Crystal & Space group & Case & Theory & Remark & Formation energy with the Fermi level at midgap [eV] \\
\hline
Na$_{2}$PdO$_{2}$ & Immm, #71 & Ca$_{\mathrm{Na}}$ center, defect formation energy minimized over growth conditions & r2SCAN with HSE06 band edges & further charges may be stable & 1.54 \\
chalcopyrite LiAlTe$_{2}$ & - & Mg$_{\mathrm{Al}}$ center, defect formation energy minimized over growth conditions & r2SCAN+rVV10 with HSE06 band edges & further charges may be stable & 0.05 \\
GaAl$_{2}$N$_{3}$ & Cm, #8 & N$_{\mathrm{i}}$ center, defect formation energy minimized over growth conditions & r2SCAN with HSE06 band edges & further charges may be stable & 5.58 \\
SrBe$_{3}$O$_{4}$ & P$\bar{6}$2c, #190 & Li$_{\mathrm{Be}}$ center, 4f site at (1/3, 2/3, 0.57), at the chemical potential limit minimizing the defect formation energy & r2SCAN with HSE06 band edges & further charges may be stable & 0.28 \\